Calculated properties

Sr2Pd6BAs (R-3m) by r2SCAN → convex hull distance ΔE$_{hull}$ 32 meV/atom, cohesive energy E$_c$ 4.38 eV atom⁻¹, N(E$_F$) 0.48 per eV per atom, γ$_{band}$ 11.3 mJ/(mol K²), D$_{calc}$ 8.06 g/cm³
Tb$_2$Fe$_{17}$C$_3$ (R$\bar{3}$m) by r2SCAN → convex hull distance ΔE$_{hull}$ 47 meV/atom, N(E$_F$) 0.51 per eV per atom, γ$_{band}$ 26.4 mJ/(mol K²), D$_{calc}$ 7.88 g/cm³, total magnetic moment μ$_{tot}$ excluding 4f electrons 41.88 μB per formula unit
Ta$_3$TiC$_2$Pb$_2$ (P3m1) by PBEsol+DMFT → γ 8.144 mJ/(mol K²)
Ir$_3$Zn$_4$ (P6$_3$/m) by r2SCAN → convex hull distance ΔE$_{hull}$ 105 meV/atom, cohesive energy E$_c$ 4.05 eV atom⁻¹, N(E$_F$) 0.44 per eV per atom, γ$_{band}$ 7.28 mJ/(mol K²), D$_{calc}$ 14.33 g/cm³, E$_{form}$ (SOC) -0.152 eV atom⁻¹